{"formula": "AuGaTe2", "sg": "I-42d", "xc": "rev-vdW-DF2", "cell volume V (16 atoms) [Å³]": 499.8}
{"formula": "Ba5Ag2Au", "sg": "C2/c", "xc": "DFT (r2SCAN)", "cell volume V [Å³]": 1407, "number of atoms in the cell": 32, "volume per atom [Å³]": 43.98}
{"formula": "KRuF6", "sg": "R-3m", "xc": "DFT (r2SCAN)", "cell volume V (hexagonal axes) [Å³]": 357.6, "number of atoms in the cell": 24}
{"formula": "TaMo4", "sg": "I4/m", "xc": "DFT (r2SCAN)", "cell volume V [Å³]": 160.4, "number of atoms in the cell": 10}
{"formula": "ZrTi2Pt", "sg": "Ama2", "xc": "hybrid DFT (HSE06)", "cell volume V [Å³]": 275.2, "number of atoms in the cell": 16}
{"formula": "Ta3W2C5", "sg": "I4/mmm", "xc": "DFT (r2SCAN)", "cell volume V [Å³]": 217.2, "number of atoms in the cell": 20, "volume per atom [Å³]": 10.86}
{"formula": "MnFe2Al3", "sg": "Cmmm", "xc": "DFT (r2SCAN)", "cell volume V [Å³]": 157.6, "number of atoms in the cell": 12}
{"formula": "MgZrTe3", "sg": "P6_3/mmc", "xc": "r2SCAN+rVV10", "cell volume V [Å³]": 339.1, "number of formula units Z": 2, "volume per atom [Å³]": 33.91}
{"formula": "HfTa2Nb3C6", "sg": "P4/mmm", "xc": "optPBE-vdW", "cell volume V [Å³]": 138.7, "number of formula units Z": 1, "volume per atom [Å³]": 11.56}
{"formula": "Al2Co5Ni", "sg": "I4/mmm", "xc": "PET-OMat-S (machine-learned potential)", "cell volume V [Å³]": 182.1, "number of atoms in the cell": 16}
{"formula": "Sn2SeCTe5", "sg": "P3m1", "xc": "rev-vdW-DF2", "cell volume V [Å³]": 250.2, "number of formula units Z": 1}
{"formula": "2H-SiGe", "xc": "SevenNet-0 (machine-learned potential)", "cell volume V (4 atoms) [Å³]": 88.27, "volume per atom [Å³]": 22.07}
{"formula": "EuSbF8", "sg": "P2_1/m", "xc": "DFT (r2SCAN)", "cell volume V [Å³]": 282.8, "number of atoms in the cell": 20}
{"formula": "Sc4GeS3", "sg": "R-3m", "xc": "DFT (r2SCAN)", "cell volume V (hexagonal axes) [Å³]": 447.1, "number of atoms in the cell": 24}
{"formula": "W3MoS8", "sg": "Cm", "xc": "GFN1-xTB (tight binding)", "cell volume V [Å³]": 408.6, "number of atoms in the cell": 24}
{"formula": "Ni4B3", "sg": "Pnma", "xc": "HSE06+D3", "cell volume V (28 atoms) [Å³]": 220.6}